Computed values

Pb2CuWO6 (space group C2/m) by PBEsol => unit-cell volume 258.1 Å³, number of formula units Z 2
Hf₃N (space group P6₃22) by LDA => volume of the conventional unit cell (8 atoms) 131.7 Å³